Calculated properties

We ran DFT (PBE) on rock-salt lanthanum bismuthide and found that its conventional cell volume is 294.8 Å³ and its number of atoms in the cell is 8.
When ordered Mn3Si0.25Ge0.75 in Pm-3m is calculated with MACE-MPA-0 (machine-learned potential), the conventional cell volume (16 atoms) is 187.5 Å³.
When ZrAl7 in Fm-3m is calculated with DFT-LDA, the cell volume (Z = 4) is 527.1 Å³.
When TaVIr2 in I-4m2 is calculated with hybrid DFT (HSE06), the unit-cell volume (Z = 2) is 117.6 Å³.
When sodium thioarsenate in Pmn2_1 is calculated with PBEsol+D3(BJ), the volume of the unit cell is 408.1 Å³, the number of atoms in the cell is 16 and the volume per atom is 25.51 Å³.
When Zr3Ti3CuSe2 in P-62m is calculated with r2SCAN+rVV10, the cell volume is 156.3 Å³, the number of atoms in the cell is 9 and the volume per atom is 17.37 Å³.
We ran r2SCAN0 on PbBi11F36 in C2 and found that its cell volume V is 1226 Å³, its number of atoms in the cell is 96 and its volume per atom is 12.77 Å³.
When MgZnMo3N5 in P3m1 is calculated with DFT (r2SCAN), the unit cell volume is 98.00 Å³ and the number of atoms in the cell is 10.